Calculated properties

With r2SCAN+rVV10 with HSE06 band edges, we obtain for Fm-3m Au(111) on P-3m1 CaMg2N2(0001) (remark: this method failed a lab check: a barrier's change between two metals on one substrate) an electron barrier of 2.74 eV and a hole barrier of 0.568 eV.

Calculations on single-layer SnS supported on Y(0001) with r2SCAN+rVV10 with HSE06 band edges (remark: the sheet didn't stay whole; this method failed a lab check: a barrier's change between two contacts, against spectra) yield an electron barrier of 0.817 eV and a hole barrier of 1.321 eV.

Calculations on Nb2Se(001) (C2/m)/Al2TiO5(011) (Cmcm) with r2SCAN+rVV10 with HSE06 band edges (remark: this method failed a lab check: a barrier's change between two metals on one substrate) yield an electron barrier of 0.58 eV and a hole barrier of 4.14 eV.

Calculations on RuAl(110) on BeO(10−10) (wurtzite structure) with r2SCAN+rVV10 with HSE06 band edges yield an electron barrier of 5.18 eV.

Calculations on Cr2AlC(0001) (P63/mmc)/AgScSe2(10-12) (P-3m1), coincidence cell 3 with r2SCAN+rVV10 with HSE06 band edges (remark: this method failed a lab check: a barrier's change between two metals on one substrate) yield an electron barrier of 0.308 eV and a hole barrier of 1.04 eV.

Calculations on Pm-3m LaZn(100) on Pnma Cs2S(100) with r2SCAN+rVV10 with HSE06 band edges (remark: this method failed a lab check: a barrier's change between two metals on one substrate) yield an electron barrier of 1.51 eV and a hole barrier of 1.71 eV.

Calculations on Ni2In on diamond(111) with r2SCAN with HSE06 band edges (remark: this method failed its lab check) yield an electron barrier of 3.99 eV and a hole barrier of 1.31 eV.

Calculations on Co2Si(001) (Pnma)/LaN(100) (Fm-3m) with r2SCAN+rVV10 with HSE06 band edges (remark: this method failed a lab check: a barrier's change between two metals on one substrate) yield an electron barrier of -0.31 eV and a hole barrier of 0.95 eV.